According to r2SCAN, ZnNb14Ta (P4/mmm, No. 123) has a bare conduction-electron plasma energy E_p of 5.71 eV, a lowest plasmon energy of 11.91 eV, a plasmonic quality factor −ε_1/ε_2 at 633 nm of 0.59, a fraction of incident sunlight absorbed by an opaque specimen of 30 %, a VLT (10 nm film) of 22 % and a spectral width of the hyperbolic regime of 0.00 eV.

At the r2SCAN level, Ag2Ca4Ge (R-3m, No. 166) shows a bare conduction-electron plasma energy E_p of 3.20 eV, an unscreened plasma energy (minimum over polarisation directions) of 3.13 eV, a lowest plasmon energy of 10.73 eV, a plasmonic quality factor −ε_1/ε_2 at 633 nm of 0.40, a fraction of incident sunlight absorbed by an opaque specimen of 40 % and a VLT (10 nm film) of 33 %.

At the r2SCAN level, Zn2Ni6B (Fm-3m, No. 225) shows a bare conduction-electron plasma energy E_p of 3.19 eV, a lowest plasmon energy of 15.87 eV, a plasmonic quality factor −ε_1/ε_2 at 633 nm of 0.59, a fraction of incident sunlight absorbed by an opaque specimen of 36 %, a VLT (10 nm film) of 30 % and a mean interband ε″ (800–2500 nm) of 58.

According to r2SCAN, SnPd2Mg (Fm-3m, No. 225) has a bare conduction-electron plasma energy E_p of 7.56 eV, a lowest plasmon energy of 2.26 eV, an above-plasmon transparency window width of 0.00 eV, a plasmonic quality factor −ε_1/ε_2 at 633 nm of 2.3, a fraction of incident sunlight absorbed by an opaque specimen of 29 % and a VLT (10 nm film) of 74 %.

According to r2SCAN, Be5PdRh4 (P4/mmm, No. 123) has a bare conduction-electron plasma energy E_p of 7.28 eV, an unscreened plasma energy (minimum over polarisation directions) of 6.07 eV, a lowest plasmon energy of 23.01 eV, a plasmonic quality factor −ε_1/ε_2 at 633 nm of 0.79, a fraction of incident sunlight absorbed by an opaque specimen of 30 % and a VLT (10 nm film) of 40 %.

According to r2SCAN, CoCrHf (Imma, No. 74) has a bare conduction-electron plasma energy E_p of 3.44 eV, an unscreened plasma energy (minimum over polarisation directions) of 3.30 eV, a lowest plasmon energy of 9.32 eV, a fraction of incident sunlight absorbed by an opaque specimen of 41 %, a VLT (10 nm film) of 16 % and a spectral width of the hyperbolic regime of 0.00 eV.

At the r²SCAN+rVV10 level, Bi5AuCa6 (Cmmm, No. 65) shows a bare conduction-electron plasma energy E_p of 4.86 eV, an unscreened plasma energy (minimum over polarisation directions) of 4.17 eV, a lowest plasmon energy of 11.28 eV, a plasmonic quality factor −ε_1/ε_2 at 633 nm of 0.52, a fraction of incident sunlight absorbed by an opaque specimen of 42 % and a VLT (10 nm film) of 41 %.

At the r2SCAN level, Cu2Ru2La3Ge4 (Immm, No. 71) shows a bare conduction-electron plasma energy E_p of 2.65 eV, an unscreened plasma energy (minimum over polarisation directions) of 2.48 eV, a lowest plasmon energy of 14.06 eV, a fraction of incident sunlight absorbed by an opaque specimen of 51 %, a VLT (10 nm film) of 29 % and a spectral width of the hyperbolic regime of 0.00 eV.

At the r2SCAN level, CuPd14Ti (P4/mmm, No. 123) shows a bare conduction-electron plasma energy E_p of 4.59 eV, an unscreened plasma energy (minimum over polarisation directions) of 4.01 eV, a lowest plasmon energy of 8.03 eV, a plasmonic quality factor −ε_1/ε_2 at 633 nm of 0.63, a fraction of incident sunlight absorbed by an opaque specimen of 28 % and a VLT (10 nm film) of 20 %.

At the r2SCAN level, Fe2WV (P4/mmm, No. 123) shows a bare conduction-electron plasma energy E_p of 4.41 eV, an unscreened plasma energy (minimum over polarisation directions) of 3.88 eV, a lowest plasmon energy of 17.32 eV, a plasmonic quality factor −ε_1/ε_2 at 633 nm of 0.19, a fraction of incident sunlight absorbed by an opaque specimen of 40 % and a VLT (10 nm film) of 24 %.

According to r2SCAN, Ca4MgNb3N8 (R-3m) has a bare conduction-electron plasma energy E_p of 3.19 eV, an unscreened plasma energy (minimum over polarisation directions) of 2.95 eV, a lowest plasmon energy of 1.05 eV, an above-plasmon transparency window width of 0.00 eV, a fraction of incident sunlight absorbed by an opaque specimen of 69 % and a VLT (10 nm film) of 58 %.

At the r2SCAN level, ZnPtZr2 (Amm2, No. 38) shows a bare conduction-electron plasma energy E_p of 3.77 eV, an unscreened plasma energy (minimum over polarisation directions) of 3.18 eV, a lowest plasmon energy of 14.16 eV, a plasmonic quality factor −ε_1/ε_2 at 633 nm of 0.22, a fraction of incident sunlight absorbed by an opaque specimen of 42 % and a VLT (10 nm film) of 27 %.

According to r2SCAN, BaPt6B2 (P6/mmm) has a bare conduction-electron plasma energy E_p of 4.75 eV, an unscreened plasma energy (minimum over polarisation directions) of 4.58 eV, a fraction of incident sunlight absorbed by an opaque specimen of 43 %, a VLT (10 nm film) of 31 % and a spectral width of the hyperbolic regime of 0.00 eV.

According to r2SCAN, VNb2B4 (Immm, No. 71) has a bare conduction-electron plasma energy E_p of 5.18 eV, an unscreened plasma energy (minimum over polarisation directions) of 4.90 eV, a lowest plasmon energy of 23.22 eV, a fraction of incident sunlight absorbed by an opaque specimen of 42 %, a VLT (10 nm film) of 22 % and a spectral width of the hyperbolic regime of 0.00 eV.

According to r2SCAN, Y2FeGaC (P4/mmm) has a bare conduction-electron plasma energy E_p of 3.04 eV, a lowest plasmon energy of 14.58 eV, a fraction of incident sunlight absorbed by an opaque specimen of 48 %, a VLT (10 nm film) of 25 % and a mean interband ε″ (800–2500 nm) of 25.

At the r2SCAN level, Sr3Ir4In4 (I-43m) shows a bare conduction-electron plasma energy E_p of 2.46 eV, a lowest plasmon energy of 11.69 eV, a plasmonic quality factor −ε_1/ε_2 at 633 nm of 0.17, a fraction of incident sunlight absorbed by an opaque specimen of 47 %, a VLT (10 nm film) of 40 % and a mean interband ε″ (800–2500 nm) of 29.

According to r2SCAN, ScNi4As2 (P42/mnm) has a bare conduction-electron plasma energy E_p of 3.00 eV, an unscreened plasma energy (minimum over polarisation directions) of 2.52 eV, a lowest plasmon energy of 19.28 eV, a plasmonic quality factor −ε_1/ε_2 at 633 nm of 0.09, a fraction of incident sunlight absorbed by an opaque specimen of 43 % and a VLT (10 nm film) of 33 %.

According to r2SCAN, Ca8Si11 (Imm2) has a bare conduction-electron plasma energy E_p of 2.12 eV, an unscreened plasma energy (minimum over polarisation directions) of 1.24 eV, a lowest plasmon energy of 14.36 eV, a fraction of incident sunlight absorbed by an opaque specimen of 56 %, a VLT (10 nm film) of 36 % and a spectral width of the hyperbolic regime of 0.00 eV.

According to r²SCAN+rVV10, La4Te7 (P-42m, No. 111) has a bare conduction-electron plasma energy E_p of 3.48 eV, an unscreened plasma energy (minimum over polarisation directions) of 0.66 eV, a lowest plasmon energy of 1.36 eV, an above-plasmon transparency window width of 0.10 eV, a fraction of incident sunlight absorbed by an opaque specimen of 63 % and a VLT (10 nm film) of 62 %.

At the r2SCAN level, Al3GaAg3 (P63/m, No. 176) shows a bare conduction-electron plasma energy E_p of 5.82 eV, an unscreened plasma energy (minimum over polarisation directions) of 4.97 eV, a lowest plasmon energy of 12.28 eV, a plasmonic quality factor −ε_1/ε_2 at 633 nm of 1.1, a fraction of incident sunlight absorbed by an opaque specimen of 19 % and a VLT (10 nm film) of 14 %.

According to r2SCAN, NiIr2Zn3 (Cmmm) has a bare conduction-electron plasma energy E_p of 5.80 eV, an unscreened plasma energy (minimum over polarisation directions) of 5.37 eV, a lowest plasmon energy of 16.50 eV, a plasmonic quality factor −ε_1/ε_2 at 633 nm of 0.11, a fraction of incident sunlight absorbed by an opaque specimen of 38 % and a VLT (10 nm film) of 26 %.

At the r2SCAN level, RhZr4Si (P4/mcc, No. 124) shows a bare conduction-electron plasma energy E_p of 2.65 eV, an unscreened plasma energy (minimum over polarisation directions) of 2.25 eV, a lowest plasmon energy of 15.78 eV, a plasmonic quality factor −ε_1/ε_2 at 633 nm of 0.16, a fraction of incident sunlight absorbed by an opaque specimen of 40 % and a VLT (10 nm film) of 23 %.

At the r2SCAN level, AlPd4MgSc2 (R-3m, No. 166) shows a bare conduction-electron plasma energy E_p of 5.76 eV, a lowest plasmon energy of 12.20 eV, a plasmonic quality factor −ε_1/ε_2 at 633 nm of 0.51, a fraction of incident sunlight absorbed by an opaque specimen of 34 %, a VLT (10 nm film) of 51 % and a spectral width of the hyperbolic regime of 0.00 eV.

According to r2SCAN, Al3Ag4 (Cm, No. 8) has a bare conduction-electron plasma energy E_p of 6.42 eV, an unscreened plasma energy (minimum over polarisation directions) of 5.51 eV, a lowest plasmon energy of 10.00 eV, a plasmonic quality factor −ε_1/ε_2 at 633 nm of 1.0, a fraction of incident sunlight absorbed by an opaque specimen of 22 % and a VLT (10 nm film) of 20 %.

According to r2SCAN, NbHfC (Pmn21, No. 31) has a bare conduction-electron plasma energy E_p of 3.61 eV, an unscreened plasma energy (minimum over polarisation directions) of 2.62 eV, a lowest plasmon energy of 19.08 eV, a fraction of incident sunlight absorbed by an opaque specimen of 49 %, a VLT (10 nm film) of 29 % and a spectral width of the hyperbolic regime of 0.00 eV.

According to r2SCAN, AlIn2Pt2PdHf3 (Amm2, No. 38) has a bare conduction-electron plasma energy E_p of 3.04 eV, an unscreened plasma energy (minimum over polarisation directions) of 0.85 eV, a lowest plasmon energy of 14.50 eV, a fraction of incident sunlight absorbed by an opaque specimen of 46 %, a VLT (10 nm film) of 17 % and a spectral width of the hyperbolic regime of 0.41 eV.

At the r2SCAN level, Mg4Ag3F12 (Im-3, No. 204) shows a bare conduction-electron plasma energy E_p of 0.22 eV, an interband absorption onset energy of 2.89 eV, a fraction of incident sunlight absorbed by an opaque specimen of 94 %, a VLT (10 nm film) of 99 % and a mean interband ε″ (800–2500 nm) of 0.19.

At the r2SCAN level, Rh3ZrSc2 (P4/mmm, No. 123) shows a bare conduction-electron plasma energy E_p of 4.89 eV, an unscreened plasma energy (minimum over polarisation directions) of 4.71 eV, a lowest plasmon energy of 11.09 eV, a plasmonic quality factor −ε_1/ε_2 at 633 nm of 0.27, a fraction of incident sunlight absorbed by an opaque specimen of 43 % and a VLT (10 nm film) of 42 %.

At the r2SCAN level, Hf2FePd (P4/mmm) shows a bare conduction-electron plasma energy E_p of 4.31 eV, an unscreened plasma energy (minimum over polarisation directions) of 2.84 eV, a lowest plasmon energy of 12.83 eV, a plasmonic quality factor −ε_1/ε_2 at 633 nm of 0.04, a fraction of incident sunlight absorbed by an opaque specimen of 42 % and a VLT (10 nm film) of 30 %.

According to r2SCAN, CuPd12Y4 (Im-3m, No. 229) has a bare conduction-electron plasma energy E_p of 3.71 eV, a lowest plasmon energy of 9.09 eV, a fraction of incident sunlight absorbed by an opaque specimen of 48 %, a VLT (10 nm film) of 16 % and a mean interband ε″ (800–2500 nm) of 13.

According to r2SCAN, Ca3Pd2Sn7 (Cmmm) has a bare conduction-electron plasma energy E_p of 4.68 eV, an unscreened plasma energy (minimum over polarisation directions) of 2.96 eV, a lowest plasmon energy of 12.47 eV, a plasmonic quality factor −ε_1/ε_2 at 633 nm of 0.33, a fraction of incident sunlight absorbed by an opaque specimen of 36 % and a VLT (10 nm film) of 28 %.

According to r²SCAN+rVV10, BiPtNi (P-3m1, No. 164) has a bare conduction-electron plasma energy E_p of 3.96 eV, an unscreened plasma energy (minimum over polarisation directions) of 2.82 eV, a lowest plasmon energy of 13.33 eV, a plasmonic quality factor −ε_1/ε_2 at 633 nm of 0.21, a fraction of incident sunlight absorbed by an opaque specimen of 36 % and a VLT (10 nm film) of 20 %.